First-principles data

Formula; Symmetry; Method; Result
ZrS2; P21/m; HSEsol; "cell volume V 118.1 Å³; number of atoms in the cell 6; volume per atom 19.68 Å³"
BiSbTe3; No. 160; LDA; cell volume (hexagonal axes, 15 atoms) 471.9 Å³
IrPtGe4; P4/mmm; optB88-vdW; volume of the conventional unit cell (6 atoms) 111.4 Å³
zinc-blende SnC; -; PBEsol; volume of the unit cell (8 atoms) 130.6 Å³
AlLa2Y; P4mm; PBEsol; unit cell volume (Z = 1) 114.9 Å³
ordered ZnS0.5Te0.5; No. 156; Stillinger-Weber (force field); conventional cell volume (4 atoms) 97.12 Å³
Pb3STe2; No. 139; r2SCAN; cell volume (12 atoms) 387.6 Å³
KDyW2O8; C2/c; r2SCAN; "cell volume 629.8 Å³; number of atoms in the cell 48"
Al3Au4Sn; No. 229; PBEsol; "unit cell volume 282.6 Å³; number of formula units Z 2"
Cs2CdTe2; No. 72; PET-MAD-S 1.6 (machine-learned potential); "unit-cell volume 918.7 Å³; number of formula units Z 4"
CaTaNbO6; No. 216; PBE; cell volume (Z = 4) 498.2 Å³
orthorhombic SrCeO3; -; HSEsol; "cell volume V (20 atoms) 307.4 Å³; volume per atom 15.37 Å³"
CuInSn; No. 131; mBEEF; unit-cell volume (Z = 2) 127.2 Å³
Ba2Pd3As3; No. 71; PET-OMat-S (machine-learned potential); "conventional cell volume 745.0 Å³; number of atoms in the cell 32; volume per atom 23.28 Å³"
Cs3KLi2La2Cl12; No. 115; PBE; "unit-cell volume 628.5 Å³; number of formula units Z 1"
VBSeS3; C2/m; r2SCAN+rVV10; "cell volume V (Z = 4) 441.4 Å³; volume per atom 18.39 Å³"
La2Co4InGa3; No. 115; MACE-MPA-0 (machine-learned potential); "unit-cell volume (10 atoms) 181.9 Å³; volume per atom 18.20 Å³"
Mo3Au; No. 223; PBEsol; volume of the conventional unit cell (8 atoms) 124.6 Å³
LuFeGa; No. 40; r2SCAN; "volume of the unit cell 407.3 Å³; number of atoms in the cell 24; volume per atom 16.97 Å³"
Zr2Zn; No. 194; PBEsol; "conventional cell volume 115.6 Å³; number of formula units Z 2"
Sc5Al2P7; No. 12; SevenNet-l3i5 (machine-learned potential); "unit cell volume 506.4 Å³; number of formula units Z 2"
KLaTi2O6; No. 123; LDA; unit cell volume (10 atoms) 114.9 Å³
Ga5N3As2; No. 5; r2SCAN; "unit cell volume 302.4 Å³; number of atoms in the cell 20"
Pb3GeS2SeTe; No. 107; PBEsol; volume of the unit cell (32 atoms) 875.6 Å³